According to r²SCAN+rVV10, ZnS2O6F2 in P-3 has a mean phonon frequency (Zn) of 167 cm-1, a mean phonon frequency (S) of 693 cm-1, a mean phonon frequency (O) of 528 cm-1 and a mean phonon frequency (F) of 362 cm-1. According to r²SCAN, BaSr2O3 in P-3m1, No. 164 has a mean phonon frequency (Ba) of 101 cm-1, a mean phonon frequency (Sr) of 138 cm-1 and a mean phonon frequency (O) of 274 cm-1. At the r²SCAN level, CaMg5Se6 in C2/m shows a mean phonon frequency (Ca) of 192 cm-1, a mean phonon frequency (Mg) of 193 cm-1 and a mean phonon frequency (Se) of 132 cm-1. According to r²SCAN, Ca5V3O12F in P-1, No. 2 has a mean phonon frequency (Ca) of 201 cm-1, a mean phonon frequency (V) of 429 cm-1, a mean phonon frequency (O) of 426 cm-1 and a mean phonon frequency (F) of 225 cm-1.